We ran r2SCAN on NbCuAl (Amm2) and found that its average volume per atom is 14.5 Å³ per atom. We ran PBEsol+DMFT on a neutral Fe vacancy in Ba3Fe2O5Te (P4/mmm) (33-atom cell) (remark: not the ground state) and found that its long-time d-shell moment in the paramagnet (maximum over sites) is 4.591 μB and its largest instantaneous d-electron local moment is 4.635 μB. When Sr2Au3As (Fmmm) is calculated with r2SCAN, the Au 5d PDOS per atom integrated over occupied states is 9.8, the E_F-referenced center of mass of the occupied Au 5d partial DOS is -4.68 eV, the As 4s PDOS per atom integrated over occupied states is 1.8, the E_F-referenced center of mass of the occupied As 4s partial DOS is -11.00 eV, the As 4p PDOS per atom integrated over occupied states is 4.4 and the E_F-referenced center of mass of the occupied As 4p partial DOS is -2.94 eV. Measurements on Au on Al2O3 (amorphous) find a Schottky barrier for electrons of 4.1 eV (ALD film on (100) Si, not crystallized, internal photoemission). We ran r2SCAN+rVV10 with HSE06 band edges on a film of Au(111) on β-gallia-type Al2O3(100) and found that its n-type barrier height is 3.64 eV. When C10H8N2O8 (P21/c, No. 14) is calculated with HSE06, the theoretical band-gap energy is 2.99 eV. We ran r2SCAN on GaFe3Ge2 (P6/mmm, No. 191) and found that its a-axis thermal pressure coefficient at 300 K is 4.4 MPa/K, its thermal pressure coefficient along the b axis at 300 K is 4.4 MPa/K and its temperature derivative of thermal pressure in the c direction at 300 K is 3.8 MPa/K. When Ni3Pt2 (Immm, No. 71) is calculated with PBEsol+DMFT, the theoretical band-gap energy is 0.00 eV. We ran PET-OMAD-S (machine-learned potential) on Cs2ZrBrCl5 (Cm) and found that its formation energy is -2.01 eV/atom. We ran HSE06 on the ZrY3O6(21-34) surface (R-3, No. 148) (Y-terminated, with YO2, Y and Zr2O8 beneath, from the bulk band edges) and found that its surface ionization potential (IP) is 3.07 eV. When valence-band holes in VNbBaO6 (P3, No. 143) is calculated with HSE06 with spin–orbit coupling, the peak τ-scaled power factor σS²/τ at 300 K is 16 ×10¹⁰ W/(m K² s), the peak τ-scaled power factor σS²/τ at 600 K is 28 ×10¹⁰ W/(m K² s) and the peak τ-scaled power factor σS²/τ at 900 K is 31 ×10¹⁰ W/(m K² s). We ran HSE06 with spin–orbit coupling on electrons in Sr3Be2O5 (P21/c) and found that its Seebeck coefficient at 300 K and a carrier concentration of 1e+18 cm⁻³ is -387 μV K⁻¹, its Seebeck coefficient at 300 K and a carrier concentration of 1e+19 cm⁻³ is -198 μV K⁻¹ and its Seebeck coefficient at 300 K and a carrier concentration of 1e+20 cm⁻³ is -61 μV K⁻¹. When amorphous 42.9In2O3–34.3SnO2–22.9SiO2 (mol%) is calculated with r2SCAN+rVV10 (remark: a learned potential made the glass; this method failed its lab check; its conductivities tend to be low), the AF thermal conductivity at 600 K is 0.771 W/(m·K). We ran r2SCAN on MnScInS3 (Cmcm) and found that its formation energy relative to the convex hull is 93 meV per atom, its cohesive energy is 4.41 eV/atom and its ρ is 3.89 g cm⁻³. We ran r2SCAN on Ga5CoU (P4/mmm, No. 123) and found that its √⟨u²⟩ per Cartesian component for U at 0 K is 0.026 Å, its √⟨u²⟩ per Cartesian component for Co at 0 K is 0.040 Å and its √⟨u²⟩ per Cartesian component for Ga at 0 K is 0.043 Å. We ran r2SCAN on MnCrHf (Pm, No. 6) and found that its resistivity × MFP, worst axis is 36.9 ×10⁻¹⁶ Ω m² and its spin polarization P of the electric current is 21 %. When the Al6CoSi2(0001) surface (P-62m, No. 189) (Al3Si2-terminated, with CoAl3 beneath and, on the other side, CoAl3-terminated, with Al3Si2 beneath) is calculated with r2SCAN, the surface energy averaged over both terminations is 1.41 J m⁻² and the mean tensile surface stress averaged over in-plane directions is 0.5 N/m.